Simulation summary

DFT-r2SCAN gives VMn2Fe5 (I4/mmm) a magnetisation of 1.95 T and a spin polarisation at Fermi level of -71 %.
DFT-r2SCAN gives TiMn (Pm-3m) a magnetisation of 0.40 T and a spin polarisation at Fermi level of -76 %.
DFT-r2SCAN predicts that Cs₂UNb₃O₁₂ (R3̄m) has a magnetisation of 0.023 T and a spin polarisation at Fermi level of -32 %.
DFT-r2SCAN predicts that La₂Fe₅B₄ (C2/m) has a magnetisation of 0.81 T and a spin polarisation at Fermi level of -32 %.
DFT-r2SCAN gives CoPt2Cu (Pmmm) a magnetisation of 0.59 T and a spin polarisation at Fermi level of -43 %.
DFT-r2SCAN gives LiPa₈S₁₇ (C2/m) a magnetisation of 0.14 T and a spin polarisation at Fermi level of 100 %.
r2SCAN+U predicts that GaPuO₃ (Pnma) has a magnetisation of 1.01 T.
DFT-r2SCAN gives NaCeOsH₆ (F4̄3m) a magnetisation of 0.12 T.
DFT-r2SCAN gives Li₂MnTi₂S₆ (C2/m) a magnetisation of 0.30 T.
DFT-r2SCAN predicts that V₆WAl (Amm2) has a magnetisation of 0.065 T and a spin polarisation at Fermi level of -17 %.
r2SCAN+rVV10 gives Ba₆AsP₂ (C2/m) a magnetisation of 0.026 T and a spin polarisation at Fermi level of -17 %.
r2SCAN+U predicts that CsLiMoF6 (C2) has a magnetisation of 0.14 T.
DFT-r2SCAN predicts that MgPtO₂ (Cmmm) has a magnetisation of 0.024 T and a spin polarisation at Fermi level of -33 %.
r2SCAN+rVV10 gives C₂₈H₂₆CuN₄O₁₀ (P1̄) a magnetisation of 0.017 T.
DFT-r2SCAN predicts that WFePd14 (P4/mmm) has a magnetisation of 0.22 T and a spin polarisation at Fermi level of -17 %.
DFT-r2SCAN gives τ-V₂Co₂₁B₆ a magnetisation of 1.04 T and a spin polarisation at Fermi level of -33 %.